formula	space group	functional	result
Mo3NbS8	Pmm2	vdW-DF-C09	unit cell volume 210.4 Å³; number of atoms in the cell 12
cubic Cs<sub>3</sub>GaCl<sub>6</sub>	No. 216	DFT-r2SCAN	cell volume V (Z = 8) 2796 Å³
SnZrHfBa3O9	Amm2	SevenNet-l3i5 (machine-learned potential)	cell volume (Z = 2) 448.9 Å³
TlGdAgTe4	P4/nmm	r²SCAN+rVV10	unit cell volume (Z = 2) 412.6 Å³
Cu15O16	P-1	r²SCAN+U+rVV10	volume of the conventional unit cell 324.6 Å³; number of atoms in the cell 31; volume per atom 10.47 Å³
hexagonal BaAg<sub>2</sub>Sn<sub>3</sub>	No. 191	DFT-PBEsol	unit cell volume 156.7 Å³; number of formula units Z 1
In2AlN3	P3m1	MACE-MPA-0 (machine-learned potential)	conventional cell volume 84.96 Å³; number of formula units Z 1; volume per atom 14.16 Å³
orthorhombic Co<sub>4</sub>GaAl<sub>3</sub>	No. 47	DFT-r2SCAN	unit cell volume 90.49 Å³; number of atoms in the cell 8
tetragonal YTiRu<sub>2</sub>	No. 123	SCAN+rVV10	cell volume V 66.74 Å³; number of formula units Z 1
Co4Ni7PdH	P4/mmm	DFT-r2SCAN	conventional cell volume 134.0 Å³; number of atoms in the cell 13
tetragonal Sc<sub>2</sub>AuIn	No. 123	DFT-HSE06	volume of the conventional unit cell 84.15 Å³; number of atoms in the cell 4
triclinic CaBeSiO<sub>4</sub>	No. 2	DFT-r2SCAN	unit cell volume 611.0 Å³; number of atoms in the cell 56